According to r2SCAN, FrCmO2 in P63/mmc has a cell volume V of 164.3 Å³ and a number of atoms in the cell of 8. At the r²SCAN+SOC level, ZnRh2In in Fm-3m shows a cell volume V (Z = 4) of 238.4 Å³.